Calculated properties

crystal, symmetry, case, method, remark, result, observed
Al3 Co4 Ga1, Pmmm, -, r2SCAN meta-GGA, -, spin polarization at the Fermi level 0.0 %, -
Ba2 Ge5 N8, Pmn2₁, -, r2SCAN meta-GGA, -, average Bader volume of Ba 24.5 Å³; average Bader volume of Ge 8.9 Å³; average Bader volume of N 15.4 Å³, -
L12 FePd₃, -, "uniaxially strained by -2.4% along [110], zero transverse strain", HISS, -, calculated band-gap energy 0.0 eV, "unstrained FePd3 (Pm-3m): band gap = 0 eV (a metal, no gap)"
I8 K3 Li3 Mg1, R3̄m, -, r²SCAN+rVV10, -, modulus of the lithium nuclear quadrupole coupling e²Qq/h 0.0075 MHz; highest NQR transition frequency for Li 0.0038 MHz; electric field gradient Vzz at Mg 0.145 ×10²¹ V/m²; quadrupole asymmetry parameter for magnesium 0.00; modulus of the magnesium nuclear quadrupole coupling e²Qq/h 0.698 MHz; highest NQR transition frequency for Mg 0.210 MHz, -
Ir3 Mg2 Sn1, P3̄m1, 119Sn Mössbauer spectrum, r2SCAN meta-GGA, -, Sn IS vs. CaSnO₃ or SnO₂ 1.01 mm/s; quadrupolar splitting for Sn 0.05 mm/s; electric field gradient Vzz at Sn -0.57 ×10²¹ V/m²; quadrupole asymmetry parameter for tin 0.00, -
As2 Co1 Ta1(0 0 1) slab, Pnma, spin polarisation off, DFT (PBEsol), perhaps lowered by a distortion, surface formation energy 0.9 J/m^2, -
Co1 Ga2 Nb6, P6̄2m, -, r2SCAN meta-GGA, -, closest Nb–Co contact distance 2.47 angstrom; closest Nb–Ga contact distance 2.72 angstrom, -
příbramite (CuSbSe2), Pnma, -, r²SCAN and r²SCAN+rVV10, -, clamped-ion dielectric permittivity ε(∞) 15.5; ε0 − ε∞ 15.0; refr. index 3.94; birefringence Δn 0.479; optical reflectivity at photon energies below Eg 0.354; clamped-ion polarisability 18.6 Å³ per formula unit, -
Mg2 Na3 O16 P5, P2/c, -, r²SCAN shifted to the HSE06 gap, -, refractive index n (λ → ∞) 1.53; clamped-ion dielectric permittivity ε(∞) 2.33; n at 589 nm 1.54; double refraction at long wavelengths 0.015; birefringence at 589 nm 0.015; Abbe number Vd 83, -
CdI2-type GeI2, P-3m1, -, rVV10, -, softest optical mode frequency at q = 0 (negative if unstable) 62.16 cm⁻¹, -
Sc4Au3Ge, R-3m, "neutral Au vacancy (next to 3 Au, 3 Ge and 8 Sc), 32-atom cell", r2SCAN meta-GGA, -, average outward displacement of the defect's nearest neighbors -0.035 angstrom; max. displacement of host atoms 0.209 angstrom, -
Y3ScC2Te2, P3m1, -, r2SCAN meta-GGA, -, calculated band gap with SOC 0.00 eV, -
As1 Cu3 S1 Se3, Cm, -, r2SCAN meta-GGA, "may be too low, without LO-TO splitting", high-frequency edge of the phonon DOS 303 cm⁻¹, -
Ba2 Hf3 O8, C2/m, "Nb substituting for Hf, site multiplicity 4, Wyckoff letter h, frac. coords 0 0.26 0.5", DD-RSH-CAM, -, (+/0) donor level above the valence band 4.58 eV; (+/0) donor level below the conduction band 2.68 eV; (0/-) acceptor level above the valence band 5.60 eV; (0/-) acceptor level below the conduction band 1.66 eV; (-/2-) double acceptor level above the valence band 6.50 eV; (-/2-) double acceptor level below the conduction band 0.77 eV, -
Gd1 Rb1 Se3 Zn1, Cmcm, -, r²SCAN+rVV10, -, closest Zn–Se contact distance 2.42 angstrom; closest Gd–Se contact distance 2.89 angstrom; closest Rb–Se contact distance 3.44 angstrom, -
H2 Li2 Pt1, Immm, -, HSE06 with spin–orbit coupling, -, thermopower of the undoped material at room temperature assuming DOS-proportional scattering 11 uV/K; thermopower of the undoped material at 600 K assuming DOS-proportional scattering 18 uV/K; thermopower of the undoped material at 900 K assuming DOS-proportional scattering 22 uV/K, -
Co2 Pt1, Cmcm, -, r2SCAN meta-GGA, -, second-order elastic constant C44 79.7 GPa; second-order elastic constant C55 94.9 GPa; second-order elastic constant C66 93.8 GPa, -
Co1 P2 Zr3, Pnma, -, r2SCAN meta-GGA, -, n(Zr 4d) per atom summed over filled states 3.2; DOS-weighted average of E − EF over occupied Zr 4d states -2.51 eV; n(Co 3d) per atom summed over filled states 8.0; DOS-weighted average of E − EF over occupied Co 3d states -2.15 eV; n(P 3p) per atom summed over filled states 3.8; DOS-weighted average of E − EF over occupied P 3p states -4.50 eV, -
delta-GaSe, P63mc, "sheet, 1 layer", HSE06@PBE, -, surface EA 3.3 eV, GaSe (phase not stated): surface electron affinity = 3.35 eV
vysotskite (palladium(II) sulfide), -, -, Boltzmann equation in r²SCAN, -, "κL anisotropy (max/min) at room temperature from the r²SCAN phonon BTE 1.31; lattice thermal conductivity along the least conductive direction at room temperature (BTE, r2SCAN) 18.49 W/(m K); r2SCAN average phonon linewidth-to-frequency ratio at room temperature 0.3 %; κl,avg (300 K, phonon BTE, r2SCAN) 22.36 W/(m K)", -
Mn1 Pt3 Se8, R3̄m, evaluated at temperature T = 600 K, r²SCAN+rVV10, -, phononic part of the thermal conductivity for heat flow along the crystallographic a axis 16 W/(m K); κ_lat (b axis) 16 W/(m K); κph ∥ c 1.1 W/(m K), -
Ce1 F4 Rb1, Pnma, -, HSE06 hybrid DFT, -, calculated Eg^dir 4.77 eV, -
K1 Mg1 P1, P4/nmm, -, r2SCAN meta-GGA, -, bulk modulus B0 33 GPa, -
Hf1 S6 Zr2, P3̄1m, "ultrathin sheet, number of layers: 1", HSE06+BSE, -, binding energy Eb of the lowest-energy direct exciton 0.759 eV; EX (lowest bright state) 1.979 eV, -
LiBO2, I-42d, "Cl on O's site, in the growth that favours it most", r²SCAN with HSE06 band edges, -, formation energy with the Fermi level at midgap 3.90 eV, -
Fd3̄m C(111)/Im3̄m Mo(111), -, -, r²SCAN+rVV10, this method missed its lab check, ion-clamped dielectric constant of the film perpendicular to its plane 5.91, -
Ga2 Ni1 Rh1 Y1, I4̄m2, -, r2SCAN meta-GGA, -, Y 4d contribution to N(EF) in states per eV per Y atom 0.80; Ni 3d contribution to N(EF) in states per eV per Ni atom 0.33; Rh 4d contribution to N(EF) in states per eV per Rh atom 0.36; Ga 4s contribution to N(EF) in states per eV per Ga atom 0.032; Ga 4p contribution to N(EF) in states per eV per Ga atom 0.29, -
Al1 Au6 Mg8, R3̄, -, r2SCAN meta-GGA, -, volume-specific absorption cross-section σ_abs/V of a small sphere in H₂O (400–700 nm) 16 μm²/μm³; volume-specific absorption cross-section σ_abs/V of a small sphere in H₂O (700–1350 nm) 5.4 μm²/μm³, -
Ga5 Ni1 Zr1, P4/mmm, -, r2SCAN meta-GGA, -, ħω_p 5.56 eV; rms band velocity at the Fermi level 7.35 ×10⁵ m/s; ρ·λ 12.8 ×10⁻¹⁶ Ω m²; lowest Drude plasma frequency 4.10 eV; Drude plasma energy (maximum over directions) 6.16 eV; ρ0λ along the best axis 10.9 ×10⁻¹⁶ Ω m², -
RbAg3Au2, P6/mmm, -, r2SCAN meta-GGA, -, rigidity modulus 26 GPa; modulus of elasticity 68 GPa, -
C₂H₃AgN₃O₄Re, P1̄, -, r²SCAN with spin–orbit coupling, -, valence-band spin-splitting energy 0.00 meV; k-linear spin-splitting coefficient of the valence band 0.00 eV Å; CB spin splitting 0.00 meV; spin-splitting strength α in the conduction band 0.00 eV Å, -
F1 H1 K2, R3̄m, -, r2SCAN meta-GGA, -, distance to the convex hull 5 meV/atom; cohesive energy of the solid 2.83 eV/atom; crystallographic density Dx 2.00 g/cm^3, -